[rVV10] Te₄Sb₃AsI₄ [#8]: cell volume = 886.9 Å³, number of atoms in the cell = 24, volume per atom = 36.95 Å³
[HSE06 hybrid DFT] Cs2SnSb2 [Ibam]: cell volume = 961.5 Å³, number of atoms in the cell = 20
[rVV10] CdMgSeS [#25]: cell volume = 169.5 Å³, number of atoms in the cell = 8
[r2SCAN+U] orthorhombic YFeO3 [Pnma]: cell volume = 225.8 Å³, number of atoms in the cell = 20, volume per atom = 11.29 Å³
[PET-MAD-S 1.6 (machine-learned potential)] Rb2AuCl [Cmcm]: cell volume (Z = 4) = 584.8 Å³
[DFT (PBEsol)] AlIn₅As₃Sb₃ [#38]: cell volume = 586.3 Å³, number of formula units Z = 2
[DFT-LDA] SiSn [#8]: cell volume (24 atoms) = 671.2 Å³, volume per atom = 27.97 Å³
[r2SCAN+rVV10] GaZnCuPt [#216]: cell volume (Z = 4) = 217.0 Å³
[DFT-LDA] Cu₅S₄Te [#82]: cell volume = 353.1 Å³, number of atoms in the cell = 20, volume per atom = 17.66 Å³
[r2SCAN meta-GGA] titanium(IV) oxide [#74]: cell volume (Z = 4) = 200.9 Å³
[mBEEF] AgNiAs [#216]: cell volume = 192.3 Å³, number of atoms in the cell = 12, volume per atom = 16.03 Å³
[r2SCAN+rVV10] BaGeS₃ [#14]: cell volume = 1060 Å³, number of atoms in the cell = 40
[r2SCAN meta-GGA] Ca2YAl9 [R-3m]: cell volume (hexagonal axes, 36 atoms) = 716.0 Å³, volume per atom = 19.89 Å³
[HSE06+D3] SbAsO₄ [#11]: cell volume = 174.5 Å³, number of atoms in the cell = 12
[MACE-MPA-0 (machine-learned potential)] Cu₂LuO₄ [#88]: cell volume = 299.5 Å³, number of atoms in the cell = 28, volume per atom = 10.70 Å³
[MS1] Si7C [P-4m2]: cell volume (8 atoms) = 139.7 Å³